formula	symmetry	system	measured	functional	Sommerfeld coefficient [mJ/(mol K²)]
V$_{2}$CSb	P6$_{3}$/mmc, hexagonal	+1.5% equibiaxial strain in (0001)	-	PBEsol+DMFT	13.072
Ca$_{2}$CoNaN	P4/mmm, tetragonal	-	-	PBEsol+DMFT	9.955
CoNi$_{5}$	Cmmm, orthorhombic	-	-	PBEsol+DMFT	141.42
MoCo$_{2}$Al(110) surface	Fm$\bar{3}$m, cubic	slab thickness = 8.2 Å	-	PBEsol+DMFT	23.520
Y$_{5}$NiSe$_{4}$	I4/m, tetragonal	+2.4% equibiaxial strain in (001)	-	PBEsol+DMFT	18.12
niobium monoxide (NbO)	Pm$\bar{3}$m, cubic	uniaxial strain ε = +1.5% along [111]	unstrained NbO (ordered defect NaCl, Pm-3m): Sommerfeld coefficient 2.48 mJ/(mol K²)	PBEsol+DMFT	2.624
titanium (Ti)	Pm$\bar{3}$n, cubic	-	Ti (hcp, P63/mmc): Sommerfeld coefficient 3.35 mJ/(mol K²) (specific heat)	PBEsol+DMFT	11.96
HfZrNb$_{2}$Ga$_{2}$	I4mm, tetragonal	-	-	PBEsol+DMFT	13.890
Nb$_{4}$C$_{5}$	I4/m, tetragonal	-	-	PBEsol+DMFT	7.956
Cr2Co3Ni3S8	F222	-	-	PBEsol+DMFT	128.82
HfNi$_{2}$Si$_{2}$	I4/mmm, tetragonal	uniaxial strain ε = -2% along [001]	-	PBEsol+DMFT	5.575
Sr2Ni3Sb4	P-4m2	-	-	PBEsol+DMFT	12.825
Sr2RuNbO6	Fm-3m	-	-	PBEsol+DMFT	39.82
CaSc2Ni	P4/mmm	-	-	PBEsol+DMFT	11.684
VSn$_{4}$	I$\bar{4}$2m, tetragonal	uniaxial strain ε = +2% along [100]	-	PBEsol+DMFT	15.195
ZnRh$_{7}$	Fm$\bar{3}$m, cubic	-	-	PBEsol+DMFT	22.856